PET-MAD-S 1.6+D3(BJ) (machine-learned potential) predicts that ordered Cs0.5Na0.5Li2Bi (space group P3m1) has a conventional cell volume of 243.1 Å³ and a number of atoms in the cell of 8.

PET-OMat-S (machine-learned potential) gives the Ru-Cu-Al compound RuCu2Al3 (space group P4/mmm) a conventional cell volume (6 atoms) of 80.47 Å³ and a volume per atom of 13.41 Å³.

DFT-PBEsol gives titanium molybdenum carbide (Ti2Mo2C3) (space group C2/m) a conventional cell volume of 155.1 Å³ and a number of formula units Z of 2.

DFT-PBE gives the Y-Rh compound YRh3 (space group Pm-3m) a conventional cell volume of 66.16 Å³ and a number of atoms in the cell of 4.

DFT-PBE gives K4Sn5Si7P12 (space group Pm) a conventional cell volume of 723.9 Å³, a number of formula units Z of 1 and a volume per atom of 25.85 Å³.

DFT (r2SCAN) predicts that InO(OH) (space group Pmn21) has a conventional cell volume of 80.24 Å³ and a number of formula units Z of 2.

DFT-PBEsol predicts that CsK2OI (space group P4/mmm) has a conventional cell volume (Z = 1) of 165.2 Å³ and a volume per atom of 33.04 Å³.

DFT (r2SCAN) gives rubidium barium rhenium oxide (RbBa2ReO6) (space group P2_1/c) a conventional cell volume of 666.0 Å³ and a number of atoms in the cell of 40.

DFT (r2SCAN) gives Bi2Si3O6(BO3)2 (space group I2_13) a conventional cell volume (76 atoms) of 1066 Å³.

DFT (r2SCAN) predicts that Sc3Te3Se (space group I4_132) has a conventional cell volume of 1500 Å³ and a number of formula units Z of 8.

PET-OMAD-S (machine-learned potential) predicts that mercury tin selenide (Hg2SnSe4) (space group C2) has a conventional cell volume of 387.0 Å³ and a number of formula units Z of 2.

r2SCAN+rVV10 gives demicheleite-(Br) (BiSBr) a conventional cell volume (Z = 4) of 328.2 Å³.

DFT (r2SCAN) gives the Mg-In compound Mg2In (space group Pmmn) a conventional cell volume (6 atoms) of 136.0 Å³ and a volume per atom of 22.66 Å³.

DFT (r2SCAN) gives strontium cobalt copper antimonide (Sr2Co4CuSb3) (space group P-4m2) a conventional cell volume (10 atoms) of 199.1 Å³.

DFT-PBEsol predicts that the Sr-Ta-Ir compound SrTaIr (space group P4/nmm) has a conventional cell volume of 149.0 Å³ and a number of atoms in the cell of 6.

r2SCAN+rVV10 predicts that the Ni-Au-Sn-Pb compound Ni6Au2SnPb11 (space group Pm) has a conventional cell volume of 438.3 Å³, a number of formula units Z of 1 and a volume per atom of 21.92 Å³.

PET-MAD-S 1.6+D3(BJ) (machine-learned potential) gives CuI-V a conventional cell volume of 103.5 Å³, a number of formula units Z of 2 and a volume per atom of 25.87 Å³.

DFT (r2SCAN) predicts that ε-Ti2N (space group P4_2/mnm) has a conventional cell volume of 73.62 Å³ and a number of atoms in the cell of 6.

DFT (r2SCAN) predicts that K3Sb7O9S3 (space group P6_3) has a conventional cell volume (Z = 2) of 1020 Å³ and a volume per atom of 23.18 Å³.

DFT (r2SCAN) predicts that vanadium gallium nitride (V3Ga2N) (space group P4_132) has a conventional cell volume of 282.0 Å³, a number of formula units Z of 4 and a volume per atom of 11.75 Å³.

r2SCAN+U+rVV10 predicts that palladium vanadium oxide (PdV2O6) (space group P-1) has a conventional cell volume of 100.5 Å³, a number of formula units Z of 1 and a volume per atom of 11.17 Å³.

DFT (r2SCAN) gives Ni3H4 (space group Pm-3m) a conventional cell volume of 44.87 Å³ and a number of formula units Z of 1.

PET-MAD-S 1.6 (machine-learned potential) predicts that SeO3 (space group R-3c) has a conventional cell volume (hexagonal axes) of 226.6 Å³ and a number of atoms in the cell of 24.

r2SCAN+rVV10 gives AgHg2GaS4 (space group I-42m) a conventional cell volume of 373.6 Å³ and a number of atoms in the cell of 16.

DFT-PBEsol gives the Ti-Cu compound TiCu2 (space group P4/nmm) a conventional cell volume (6 atoms) of 78.26 Å³ and a volume per atom of 13.04 Å³.

DFT (r2SCAN) predicts that Gd3TiO6 (space group Ia-3) has a conventional cell volume (Z = 8) of 1154 Å³.

r2SCAN+rVV10 predicts that lead tin telluride (PbSn3Te4) (space group Pm-3m) has a conventional cell volume (Z = 1) of 259.0 Å³ and a volume per atom of 32.38 Å³.

SevenNet-l3i5 (machine-learned potential) gives copper zinc oxide (Cu2Zn3O5) (space group R3m) a conventional cell volume (hexagonal axes, 30 atoms) of 364.0 Å³.

DFT (r2SCAN) gives Hf6Fe5Ir (space group Cmmm) a conventional cell volume (24 atoms) of 380.6 Å³.

DFT-PBE predicts that HfSiO4 (space group F-43m) has a conventional cell volume of 564.3 Å³, a number of formula units Z of 4 and a volume per atom of 23.51 Å³.

DFT-PBEsol predicts that Zn2SSe (space group R3m) has a conventional cell volume (hexagonal axes) of 248.3 Å³ and a number of formula units Z of 3.

r2SCAN+D3(BJ)-ATM predicts that Ti2NbC2Si (space group P-6m2) has a conventional cell volume of 146.4 Å³ and a number of formula units Z of 2.